Q: What does DFT-r2SCAN give for SrLa2SnO6 (space group R3) (+2% biaxial strain in the (0001) plane)?
A: The volume is 16 Å³ per atom.

Q: What does DFT-r2SCAN give for MgSeO$_3$·2H$_2$O (space group P2$_1$/c, no. 14)?
A: The volume is 10 Å³ per atom.

Task: estimate the DFT-r2SCAN result for Ca7 Sr1 (space group Fm$\bar{3}$m, no. 225).
Answer: elastic constant (C11) 20.9 GPa, elastic constant (C12) 14.7 GPa and elastic constant (C44) 14.5 GPa

Q: What does DFT-PBEsol give for In1 O4 W1 (space group P2$_1$/c, no. 14) (-3.6% strain along [100], no Poisson relaxation)?
A: The density of states within about 0.4 eV of the Fermi level is 0.391 states/eV per atom, the energy relative to the unstrained cell is 11.87 meV/atom and the uniaxial stress, positive in tension is -9.043 GPa.